Calculated properties

r²SCAN+rVV10 run on K4N2Br3 (C2/c) finished: width of the fully spin-polarized energy window below the VBM = 3.49 eV, CBM offset between the two spin channels = 0.28 eV
r2SCAN meta-GGA run on Mg3Ni2In (Fd-3m, No. 227) finished: N_3d(EF) of Ni in states/(eV·Ni atom) = 0.62, N_5s(EF) of In in states/(eV·In atom) = 0.083, N_5p(EF) of In in states/(eV·In atom) = 0.52